When Sr2Fe2O5 (space group Ima2) is calculated with r2SCAN+U shifted to the HSE06 gap, the direct absorption onset at α = 1 μm⁻¹ is 3.58 eV, the theoretical onset energy in excess of the band gap E$_{g}$ is 0.32 eV, the direct absorption onset at α = 10 μm⁻¹ is 4.10 eV, the optical absorption coefficient for vertical transitions at a wavelength of 589 nm is 0.00 per μm and the ideal solar cell efficiency for a 0.5 μm thick absorber with direct absorption only is 1.1 %.
When Mg$_{2}$ZnSi (space group Amm2) is calculated with r2SCAN, the average Bader charge of Mg is 1.55 e, the average Bader charge of Zn is -1.27 e and the average Bader charge of Si is -1.83 e.
When BaPd2Si2 (space group C2/m) is calculated with r2SCAN, the spectral width of the hyperbolic regime is 0.00 eV and the mean imaginary dielectric constant ε₂ due to interband transitions at wavelengths of 800 to 2500 nm is 14.
We ran LDA on Cr2FeN (space group P63/mmc) and found that its average volume per atom is 9 Å³/atom.
We ran HSE06 on amorphous Mg$_{28.4}$Si$_{16}$O$_{46.2}$N$_{9.5}$ (remark: a learned potential made the glass) and found that its theoretical bandgap energy with band tails included is 4.220 eV.
When ordered MgSe$_{0.5}$Te$_{0.5}$ (space group R$\bar{3}$m) (under an applied pressure of 1 GPa) is calculated with MGGAC, the theoretical band gap is 1.6 eV.
When Cu$_{2}$In$_{2}$Sn (space group C2/c) is calculated with r2SCAN, the spectral width of the hyperbolic regime is 0.00 eV and the mean imaginary dielectric constant ε₂ due to interband transitions at wavelengths of 800 to 2500 nm is 73.
We ran optB88-vdW on C2H3InClN (space group P21/m) (at 0.5 GPa) and found that its harmonic mean of the directional hole effective masses is 0.114 m_0.
We ran HSE06 on Li$_{2}$CuP$_{4}$O$_{12}$ (space group P$\bar{1}$) and found that its size of the largest magnetic moment inside any copper atomic sphere is 0.78 Bohr magnetons.
When Li14P2O3N6 (space group P-3) is calculated with r2SCAN shifted to the HSE06 gap, the refractive index extrapolated to infinite wavelength is 1.84, the high-frequency relative permittivity is 3.40, the n(589 nm) is 1.88, the birefringence in the long-wavelength limit is 0.084, the birefringence (λ = 589 nm) is 0.095 and the Abbe's number is 35.
When S on O's site in AlWO4 (space group C2/m) (site 4i at 0.39 0 0.22, in the growth that favours it most) is calculated with r2SCAN with HSE06 band edges (remark: further charges may be stable), the ΔE$_{f}$(q = 0) with the Fermi energy at the VBM is 2.90 eV.
We ran PBEsol on NaInGeO4 (space group I-4) and found that its lowest q = 0 optical phonon frequency ν$_{opt}$ (minus sign if imaginary) is 136.3 cm-1.
We ran r2SCAN on ZrAsO$_{4}$ (space group Cm) and found that its m* of holes at 14° from the normal to (001) is 2.6 m_0, its hole effective mass along the b axis is 4.1 m_0 and its m* of holes at 14° from the a-axis is 7.2 m_0.
We ran MACE-MPA-0 (machine-learned potential) on Lu replacing Y in YHfCo$_{4}$ (space group F$\bar{4}$3m) (1 of 4 replaced) and found that its energy of substitution is -0.5 eV.
When AgGa$_{5}$S$_{8}$ (space group P$\bar{4}$2m) is calculated with r2SCAN, the theoretical band gap is 1.7 eV.
When Cr$_{3}$(PO$_{4}$)$_{2}$ (space group P2$_{1}$/c) (at T = 300 K) is calculated with r2SCAN+U, the grain-interior phonon thermal conductivity parallel to a at 100 nm grain size is 4.1 W/mK, the b-axis κ$_{ph}$ within one 100 nm crystallite is 3.8 W/mK and the c-axis κ$_{ph}$ within one 100 nm crystallite is 4.8 W/mK.
When Si$_{0.73}$Al$_{0.27}$O$_{0.369}$N$_{0.997}$ glass is calculated with r2SCAN+rVV10 (remark: a learned potential made the glass), the constant-volume specific heat (harmonic approximation, 100 K) is 0.180 J g⁻¹ K⁻¹, the constant-volume specific heat (harmonic approximation, 150 K) is 0.337 J g⁻¹ K⁻¹, the constant-volume specific heat (harmonic approximation, 200 K) is 0.482 J g⁻¹ K⁻¹, the constant-volume specific heat (harmonic approximation, 250 K) is 0.607 J g⁻¹ K⁻¹, the constant-volume specific heat (harmonic approximation, 300 K) is 0.712 J g⁻¹ K⁻¹ and the constant-volume specific heat (harmonic approximation, 400 K) is 0.868 J g⁻¹ K⁻¹.
When CaAl2Te4 (space group Cccm) is calculated with r2SCAN+rVV10, the d$_{NN}$(Al–Te) is 2.62 Å and the d$_{NN}$(Ca–Te) is 3.38 Å.
When Cu$_{5}$ZnAl$_{4}$ (space group P4/mmm) is calculated with r2SCAN, the heat of formation is -0.2 eV per atom.
When BaMg2Ge2 (space group I4/mmm) (on the lattice of BaMg2Au2) is calculated with r2SCAN, the theoretical band gap is 0.0 eV.
We ran r2SCAN on Ti$_{3}$RhIr$_{2}$Ga$_{3}$ (space group P$\bar{6}$2m) and found that its perceptual lightness L* is 80, its a* value is -2, its b* value is 4 and its CIELAB chroma is 4.
When Sr2CaAsCl3 (space group P4/mmm) is calculated with r2SCAN+rVV10 shifted to the HSE06 gap, the theoretical onset energy in excess of the band gap E$_{g}$ is 0.01 eV, the direct absorption onset at α = 10 μm⁻¹ is 2.94 eV, the optical absorption coefficient for vertical transitions at a wavelength of 589 nm is 0.00 per μm and the ideal solar cell efficiency for a 0.5 μm thick absorber with direct absorption only is 14.2 %.
When CsRb$_{3}$In$_{2}$Br$_{6}$ (space group C2/m) is calculated with r2SCAN+rVV10, the electron density-of-states effective mass is 0.65 m_0, the N$_{c}$ at 300 K is 1.3e+19 cm⁻³, the ΔE to next CB is 0.19 eV, the hole effective mass is 9.3 m_0, the m*$_{DOS}$,h is 14 m_0 and the valence band effective density of states N$_{v}$ at 300 K is 1.4e+21 cm⁻³.
We ran r2SCAN on MnNiPdPt (space group Pmmm) and found that its Re(ε) at 633 nm is 2.6 and its optical dielectric constant (imaginary part, 633 nm) is 22.
We ran r2SCAN on Na$_{4}$P$_{3}$ (space group Cmcm) and found that its mean Na on-site force constant is 34 N/m and its mean P on-site force constant is 120 N/m.
When CsSrH$_{2}$F (space group P4/mmm) (under an applied pressure of 0.5 GPa) is calculated with r2SCAN, the relative volume variation is -1.889 %.
We ran r2SCAN with HSE06 band edges on Ge replacing B in β-NaBH$_{4}$ (space group P4$_{2}$/nmc) and found that its ZPL energy for hole capture by the -1 charge state is 4.92 eV, its mean phonon energy ħω for hole capture at q = -1 is 86 meV, its Huang–Rhys factor S (lower bound, hole capture, q = -1) is 15.8, its classical hole capture barrier (q = -1) is 2.34 eV and its PL peak position for radiative hole capture by the -1 charge state is 3.56 eV.
When Hf$_{2}$CoNi$_{6}$ (space group C2/m) is calculated with r2SCAN, the occupation n_5d per Hf atom is 3.2, the centroid of the occupied Hf 5d PDOS (E$_{F}$ = 0) is -2.86 eV, the occupation n_3d per Co atom is 7.8, the centroid of the occupied Co 3d PDOS (E$_{F}$ = 0) is -2.46 eV, the occupation n_3d per Ni atom is 8.8 and the centroid of the occupied Ni 3d PDOS (E$_{F}$ = 0) is -2.09 eV.
When LiGdCu2F8 (space group I422) is calculated with r2SCAN+U, the heat of formation is -2.9 eV per atom.
We ran r2SCAN+rVV10 shifted to the HSE06 gap on Cs$_{2}$TlCa$_{2}$Cl$_{7}$ (space group I4/mmm) and found that its direct absorption onset at α = 1 μm⁻¹ is 5.92 eV, its theoretical onset energy in excess of the band gap E$_{g}$ is 0.12 eV, its direct absorption onset at α = 10 μm⁻¹ is 6.23 eV, its optical absorption coefficient for vertical transitions at a wavelength of 589 nm is 0.00 per μm and its ideal solar cell efficiency for a 0.5 μm thick absorber with direct absorption only is 0.0 %.
We ran r2SCAN+rVV10 on LaBiIn$_{2}$Te$_{4}$ (space group P2/m) and found that its phonon contribution to the Helmholtz free energy (T = 50 K) is 11 meV atom⁻¹, its phonon contribution to the Helmholtz free energy (T = 100 K) is 1 meV atom⁻¹, its phonon contribution to the Helmholtz free energy (T = 200 K) is -37 meV atom⁻¹, its phonon contribution to the Helmholtz free energy (T = 298 K) is -86 meV atom⁻¹, its phonon contribution to the Helmholtz free energy (T = 600 K) is -282 meV atom⁻¹ and its phonon contribution to the Helmholtz free energy (T = 1000 K) is -602 meV atom⁻¹.
When C$_{12}$H$_{16}$CaK$_{2}$N$_{12}$O$_{16}$ (space group C2/m) is calculated with r2SCAN+rVV10, the E_above_hull is 6 meV atom⁻¹, the cohesive energy is 4.97 eV per atom and the density ρ is 2.02 g/cm^3.